{"formula": "MnFe3Nb8O24", "sg": "P1", "xc": "r²SCAN+U", "effective density of valence states at 300 K [per cm³]": 6.5e+20, "distance to the next valence band of its spin [eV]": 0.01, "distance to the valence top of the other spin [eV]": 1.23}
{"formula": "Cr2(CN2)3 (chromium(III) carbodiimide)", "sg": "R-3c", "xc": "r²SCAN", "effective density of valence states at 300 K [per cm³]": 1.6e+20, "distance to the next valence band of its spin [eV]": 0.00, "distance to the valence top of the other spin [eV]": 0.94}
{"formula": "NaCoNp2O8", "sg": "Cmmm", "xc": "r²SCAN", "effective density of valence states at 300 K [per cm³]": 1e+21, "distance to the next valence band of its spin [eV]": 0.05, "distance to the valence top of the other spin [eV]": 0.40}
{"formula": "HgMn4Cl8", "sg": "C2/m", "xc": "r²SCAN+U", "effective density of valence states at 300 K [per cm³]": 3e+20, "distance to the next valence band of its spin [eV]": 1.78, "distance to the valence top of the other spin [eV]": 0.01}
{"formula": "Cs3MnI5", "sg": "I4/mcm", "xc": "r²SCAN+U+rVV10", "effective density of valence states at 300 K [per cm³]": 1.2e+20, "distance to the next valence band of its spin [eV]": 0.00, "distance to the valence top of the other spin [eV]": 0.01}
{"formula": "K3IrO4", "sg": "I4/mmm", "xc": "r²SCAN", "effective density of valence states at 300 K [per cm³]": 5.3e+20, "distance to the next valence band of its spin [eV]": 0.00, "distance to the valence top of the other spin [eV]": 0.87}
{"formula": "BaAg4Cu3F12", "sg": "Im-3", "xc": "r²SCAN", "effective density of valence states at 300 K [per cm³]": 2.2e+20, "distance to the next valence band of its spin [eV]": 0.00, "distance to the valence top of the other spin [eV]": 0.09}
{"formula": "In2NpBr8", "sg": "C2/m", "xc": "r²SCAN+rVV10", "effective density of valence states at 300 K [per cm³]": 1e+20, "distance to the next valence band of its spin [eV]": 0.01, "distance to the valence top of the other spin [eV]": 0.11}